First-principles data

- Sc2MoGa5 (I4mm): r²SCAN cell volume 265.8 Å³, number of atoms in the cell 16, volume per atom 16.61 Å³
- Y2ZrScSn4 (Cm): HSE03 conventional cell volume 404.5 Å³, number of formula units Z 2
- TaVN2 (P-6m2): GGA-PBEsol unit cell volume 38.29 Å³, number of formula units Z 1, volume per atom 9.572 Å³
- CoNiSi2 (Pmm2): PET-OMat-S (machine-learned potential) unit cell volume (Z = 1) 45.66 Å³
- Mg2Nb3O8 (C2/m): GGA-PBEsol unit cell volume 303.0 Å³, number of atoms in the cell 26
- Zn2SnO3(CO3) (P2_1/m): r2SCAN+rVV10 unit-cell volume (20 atoms) 245.0 Å³
- Tl2ThCl6 (P-3m1): GGA-PBE unit cell volume (Z = 1) 327.9 Å³
- NaSr2O6I (Fm-3m): MACE-MPA-0 (machine-learned potential) unit cell volume (Z = 4) 554.9 Å³, volume per atom 13.87 Å³
- HgSbAs (R3m): WC unit-cell volume (hexagonal axes) 217.2 Å³, number of formula units Z 3, volume per atom 24.13 Å³
- BaRuZnP (P4/nmm): PET-OMAD-S (machine-learned potential) unit-cell volume 184.5 Å³, number of formula units Z 2
- ZrAuGa (F-43m): GGA-PBEsol unit cell volume 241.2 Å³, number of formula units Z 4
- Ba4Pb2Bi5 (P2/m): DFT-LDA unit cell volume (Z = 1) 402.3 Å³
- CdPbSe2 (R-3m): PET-OMAD-S (machine-learned potential) unit cell volume (hexagonal axes) 302.2 Å³, number of atoms in the cell 12, volume per atom 25.18 Å³
- Zr2Te3 (R-3): r2SCAN+rVV10 cell volume V (hexagonal axes) 850.5 Å³, number of formula units Z 6
- Cu2PtNi (Pmmm): PET-OMAD-S (machine-learned potential) volume of the conventional unit cell (Z = 1) 48.41 Å³
- NH4CaBr3 (P2_1): r2SCAN+rVV10 unit-cell volume 323.8 Å³, number of formula units Z 2
- YZn4In (Cmmm): PET-OMat-S (machine-learned potential) unit cell volume (Z = 2) 225.8 Å³, volume per atom 18.82 Å³
- chalcopyrite magnesium germanium diphosphide: LAK unit-cell volume (16 atoms) 360.0 Å³
- C16H12Te2 (P2_1): HSE06+D3 cell volume 727.7 Å³, number of formula units Z 2
- Lu2Ni2Pb (Cmmm): r²SCAN unit cell volume (10 atoms) 196.5 Å³
- MgIrZn2 (Fmmm): PET-OMAD-S (machine-learned potential) volume of the conventional unit cell (Z = 4) 226.9 Å³
- Zn2P2Se6 (zinc phosphorus triselenide) (P-31c): r2SCAN+rVV10 unit-cell volume (Z = 2) 455.4 Å³
- ordered Mg0.375Zn0.5Cd0.125S0.25Se0.25Te0.5 (P1): HSE volume of the unit cell 431.9 Å³, number of atoms in the cell 16
- Ti6O2N (P42/mnm): r²SCAN unit cell volume 220.1 Å³, number of formula units Z 2
- MnF4 (manganese(IV) fluoride) (I4/mmm): r²SCAN cell volume 115.2 Å³, number of formula units Z 2
- InCuTiCl6 (P312): PET-OMAD-S (machine-learned potential) unit cell volume 227.6 Å³, number of atoms in the cell 9
- BaPdPt2O6 (Cmmm): r²SCAN cell volume 258.0 Å³, number of formula units Z 2
- PaNiGa (F-43m): r²SCAN volume of the conventional unit cell (Z = 4) 234.7 Å³
- PtAu2In4Al2 (P-3m1): r²SCAN conventional cell volume (Z = 1) 192.2 Å³, volume per atom 21.35 Å³
- Ag4SiO4 (silver orthosilicate) (P4_2/n): r²SCAN unit cell volume (Z = 2) 261.7 Å³
- TcOsAl2 (P4/nmm): GGA-PBEsol volume of the conventional unit cell (8 atoms) 109.8 Å³
- ZnTe (zinc telluride): AFQMC cell volume (Z = 4) 225.7 Å³, volume per atom 28.21 Å³